Calculated properties

With MACE-MPA-0 (machine-learned potential), we obtain for MgZnSi2As4 (I-4) a unit cell volume of 371.4 Å³ and a number of formula units Z of 2. Calculations on SbBPAs (R3m) with PET-MAD-S 1.6 (machine-learned potential) yield a unit cell volume (hexagonal axes, 12 atoms) of 230.8 Å³. Calculations on Cu₇Ge₂ (P2₁/m, #11) with r2SCAN yield a unit cell volume of 220.1 Å³ and a number of formula units Z of 2. Calculations on Al₂P₂Rb₂S₉ (Pmn2₁, #31) with r²SCAN+rVV10 yield a unit cell volume (Z = 2) of 804.6 Å³ and a volume per atom of 26.82 Å³. Calculations on 1T-MoS₂ with r²SCAN+D3(BJ) yield a unit cell volume (Z = 1) of 52.93 Å³. With r2SCAN, we obtain for GeSc (Pnma, #62) a unit cell volume (8 atoms) of 152.3 Å³. With r²SCAN+D3(BJ)-ATM, we obtain for ordered Ca₂IrRhAl₀.₅Ga₀.₅ (C2, #5) a unit cell volume of 402.3 Å³ and a number of atoms in the cell of 20. With r2SCAN, we obtain for tetragonal Al₃Zr a unit cell volume (Z = 4) of 275.2 Å³. Calculations on CoFeInZr (F-43m, #216) with PBEsol yield a unit cell volume (16 atoms) of 235.0 Å³ and a volume per atom of 14.69 Å³. With LDA, we obtain for In2PSb (R-3m) a unit cell volume (hexagonal axes) of 279.4 Å³ and a number of atoms in the cell of 12. With GAM, we obtain for CdRu₂Y₃ (P4/mmm, #123) a unit cell volume of 135.6 Å³, a number of atoms in the cell of 6 and a volume per atom of 22.60 Å³. With rVV10, we obtain for Bi₂OS₂ (P4/nmm, #129) a unit cell volume of 227.6 Å³, a number of formula units Z of 2 and a volume per atom of 22.76 Å³. With SCAN, we obtain for BiCoTi (F-43m, #216) a unit cell volume of 210.2 Å³ and a number of atoms in the cell of 12. Calculations on Hf₂Ni₃ (I4/mmm, #139) with r2SCAN yield a unit cell volume of 146.6 Å³ and a number of atoms in the cell of 10. Calculations on GePtTi (P-6m2, #187) with HSE06 yield a unit cell volume (Z = 1) of 45.57 Å³ and a volume per atom of 15.19 Å³. With r2SCAN, we obtain for TaNbO4 (P21/c) a unit cell volume (12 atoms) of 141.4 Å³. With LDA, we obtain for alpha-O₃W (P4/nmm, #129) a unit cell volume of 108.9 Å³ and a number of formula units Z of 2. With HSE06, we obtain for HfNTi (P2/m, #10) a unit cell volume (Z = 2) of 83.35 Å³. With r2SCAN, we obtain for K₂P₃ (Fmmm, #69) a unit cell volume of 1148 Å³, a number of atoms in the cell of 40 and a volume per atom of 28.69 Å³. Calculations on Rh₃Zn₂ (R-3m, #166) with optPBE-vdW yield a unit cell volume (hexagonal axes, Z = 3) of 216.0 Å³. Calculations on Ga₂O₇Ru (P-1, #2) with r²SCAN+rVV10 yield a unit cell volume of 988.0 Å³ and a number of atoms in the cell of 80. With PET-OMat-S (machine-learned potential), we obtain for Al₂CdMgSc₄ (R-3m, #166) a unit cell volume (hexagonal axes) of 500.9 Å³, a number of formula units Z of 3 and a volume per atom of 20.87 Å³. Calculations on hexagonal GaInO₃ (P6₃/mmc, #194) with PBEsol yield a unit cell volume of 115.5 Å³ and a number of formula units Z of 2. With r2SCAN, we obtain for Co₇NiP₄ (Pm, #6) a unit cell volume (12 atoms) of 127.6 Å³ and a volume per atom of 10.63 Å³.